Calculated properties

| compound | theory | remark | formation energy [eV/atom] |
|---|---|---|---|
| amorphous Mg$_{0.46}$Si$_{0.29}$Al$_{0.14}$Ta$_{0.11}$O$_{1.525}$ | r²SCAN | a learned potential made the glass | -2.953 |
| non-crystalline silicon tantalum oxide (Ta/(Si+Ta) = 0.09) | r²SCAN | a learned potential made the glass | -2.902 |
| amorphous Si$_{0.56}$La$_{0.27}$Al$_{0.17}$O$_{x}$N$_{y}$ (N/(N+O) = 0.3) | r²SCAN | a learned potential made the glass | -2.594 |